With HSE06, we obtain for VBa$_{2}$O$_{3}$H in Immm, No. 71 (under 6 GPa pressure) a cell volume per atom of 14.1 Å³/atom.

Calculations on ordered ZnSn$_{0.5}$Si$_{0.5}$N$_{2}$ in Pc, No. 7 with r²SCAN+rVV10 yield a cell volume per atom of 11.7 Å³/atom.